At the PBEsol+SOC level, RhCuAg<sub>4</sub> [Pmmm, orthorhombic] shows a density of states within about 0.2 eV of the Fermi level of 0.605 states/eV per atom, a largest spin moment on one atom of 0.371 μB and a largest orbital moment on one atom, in size of 0.098 μB.

According to r2SCAN+rVV10, K<sub>6</sub>Na<sub>3</sub>AlSb<sub>4</sub> [P6<sub>3</sub>/mmc, hexagonal] has a field gradient Vzz (K) of 1.42 ×10²¹ V/m², a field gradient's asymmetry (K) of 0.06, a quadrupole coupling size (K) of 2.08 MHz, a highest NQR line (K) of 1.04 MHz, a field gradient Vzz (Na) of -0.46 ×10²¹ V/m² and a field gradient's asymmetry (Na) of 0.81.

At the DD-RSH-CAM level, carbon incorporated on the nitrogen sublattice in BaSi<sub>6</sub>ON<sub>8</sub> [Imm2, orthorhombic] (4d site at (0, 0.31, 0.81)) shows a transition level above valence band (0/-1) of 2.46 eV and a transition level below conduction band (0/-1) of 4.27 eV.

According to DFT (r2SCAN), CaSc<sub>2</sub>ZrO<sub>6</sub> [R3, rhombohedral] (remark: signs depend on the cell's orientation) has an ions' part of the Pockels coefficient (r33) of 1.75 pm/V, an ions' part of the Pockels coefficient (r11) of -1.77 pm/V, an ions' part of the Pockels coefficient (r51) of -1.13 pm/V, an ions' part of the Pockels coefficient (r22) of -0.67 pm/V, an ions' part of the Pockels coefficient (r13) of -0.14 pm/V and an ions' part of the Pockels coefficient (r41) of -0.29 pm/V.

According to r2SCAN+SOC, NaCu<sub>2</sub>SbCl<sub>6</sub> [R-3, rhombohedral] has a valence spin splitting of 0.00 meV, a valence spin splitting coefficient α of 0.00 eV Å, a conduction spin splitting of 0.00 meV and a conduction spin splitting coefficient α of 0.00 eV Å.

At the r2SCAN+rVV10 level, Cs<sub>2</sub>CaZnAs<sub>2</sub> [Ibam, orthorhombic] shows a volume of 31.6 Å³/atom.

In experiments on AuSn2 (Pbca), the band gap is 0 eV (a metal, no gap). At the hybrid DFT (HSE06) level, AuSn2 [Fm-3m] shows a calculated band gap of 0.00 eV.

According to DFT (r2SCAN), Sc<sub>2</sub>MgRh [Fm-3m, cubic] has a permittivity at 633 nm (ε1) of 3.7 and a permittivity at 633 nm (ε2) of 10.